Computed values

DFT-r2SCAN predicts that SrGeRuO₅ in No. 15 has a m_e*[001] of 0.42 m_e, an effective electron mass along a* of 3.3 m_e and a b-axis electron effective mass of 5.4 m_e.
DFT-r2SCAN gives SrInAsO in No. 186 an ab-plane effective electron mass of 0.12 m_e and a m_e*[001] of 0.32 m_e.
DFT-r2SCAN predicts that 1212-type TlBa₂PrCu₂O₇ has an ab-plane effective electron mass of 0.64 m_e.
r2SCAN+rVV10 gives Ba₂Se₃S in No. 1 a b-axis electron effective mass of 0.089 m_e, a conduction-band effective mass 19° off the bc-plane normal of 7.8 m_e and an electron effective mass at 3° from the normal to the ab plane of 13 m_e.
r2SCAN+U predicts that LiCo(PO4)F in P-1 has a conduction-band effective mass along the [1−1−1] axis of 2.1 m_e.
r2SCAN+U gives Tl₃CrF₆ in No. 14 an electron effective mass at 16° from the normal to the ab plane of 0.54 m_e, a m_e* at 16° from a of 0.63 m_e and a b-axis electron effective mass of 0.81 m_e.